DFT results

α-Ta2C, +3% axial strain in the [0001] direction
functional: DFT-PBEsol
remark: doubtful
average electron speed at the Fermi level: 3.797 10⁵ m/s
isotropically averaged Drude plasma energy: 3.413 eV
in-plane Drude plasma frequency: 3.305 eV

Au2AgIn [No. 156]
functional: DFT (LDA)
average electron speed at the Fermi level: 10.45 10⁵ m/s

Ti2ZnSi [Pmmm]
functional: DFT (LDA)
remark: doubtful
average electron speed at the Fermi level: 3.014 10⁵ m/s

Hf2CO [No. 160]
functional: r²SCAN+D3(BJ)-ATM
remark: doubtful
average electron speed at the Fermi level: 3.395 10⁵ m/s

hexagonal close-packed Re, pressure: 5 GPa
functional: DFT-r2SCAN
remark: doubtful
average electron speed at the Fermi level: 5.359 10⁵ m/s

CaPb3 [Pm-3m]
functional: DFT-PBEsol
remark: doubtful
average electron speed at the Fermi level: 5.430 10⁵ m/s

L12 TiPd3 [Pm-3m]
functional: PW91
average electron speed at the Fermi level: 2.427 10⁵ m/s